{"compound": "NbP6O12", "space_group": "R-3", "system": "+2.4% biaxial strain in the (0001) plane", "method": "r2SCAN+D3(BJ)", "near-Fermi-level density of states (DOS, window half-width ≈ 0.4 eV) [states/eV per atom]": 0.289, "energy relative to the unstrained structure [meV/atom]": 0.960, "average in-plane stress (σxx + σyy)/2 (tensile > 0) [GPa]": 0.774}
{"compound": "MAX-phase Ti₂AlN", "system": "Pb_{Ti} center, 1 in 16", "method": "PBEsol", "near-Fermi-level density of states (DOS, window half-width ≈ 0.4 eV) [states/eV per atom]": 0.438}
{"compound": "W3MoSe4Te4", "space_group": "Pm", "system": "Br substituting for Te (site 3 of 4), 12.5% Br", "method": "r2SCAN+D3(BJ)", "near-Fermi-level density of states (DOS, window half-width ≈ 0.4 eV) [states/eV per atom]": 0.255}
{"compound": "TaVSi", "space_group": "Pnma", "system": "Al substituting for Si, 1 in 8", "method": "HSE06", "near-Fermi-level density of states (DOS, window half-width ≈ 0.4 eV) [states/eV per atom]": 0.288}
{"compound": "Fe2AlGe", "space_group": "Fmm2", "system": "spins alternating (001) planes", "method": "PBEsol", "near-Fermi-level density of states (DOS, window half-width ≈ 0.4 eV) [states/eV per atom]": 0.898, "maximum atom-resolved spin moment [μB]": 0.083, "energy relative to the ferromagnetically initialized state [meV per Fe atom]": 0.00}
{"compound": "PuIn₂", "space_group": "Cmmm, No. 65", "system": "+0.75% biaxial strain in the (100) plane", "method": "r2SCAN", "remark": "not the ground state; doubtful: it relaxed to a cell whose proportions differ from the given one's by over 8%", "near-Fermi-level density of states (DOS, window half-width ≈ 0.4 eV) [states/eV per atom]": 1.272, "maximum atom-resolved spin moment [μB]": 5.340, "energy relative to the unstrained structure [meV/atom]": 0.815, "average in-plane stress (σxx + σyy)/2 (tensile > 0) [GPa]": 0.691}
{"compound": "Mg₄Mn₄Si₃Ge", "space_group": "I4mm, No. 107", "method": "r2SCAN", "remark": "not the ground state", "near-Fermi-level density of states (DOS, window half-width ≈ 0.4 eV) [states/eV per atom]": 0.516, "electron spin polarization in an energy window around EF [%]": -14.93, "highest zone-center phonon frequency of the computed cell [cm⁻¹]": 355.4, "maximum atom-resolved spin moment [μB]": 2.669, "alloy formation enthalpy from the P4/nmm parent compounds MgMnSi and MgMnGe [meV/atom]": 9.209}
{"compound": "CaCo3CuB", "space_group": "P6/mmm", "system": "+1.5% biaxial strain in the (0001) plane", "method": "r2SCAN", "near-Fermi-level density of states (DOS, window half-width ≈ 0.4 eV) [states/eV per atom]": 0.752, "electron spin polarization in an energy window around EF [%]": -60.36, "maximum atom-resolved spin moment [μB]": 1.095}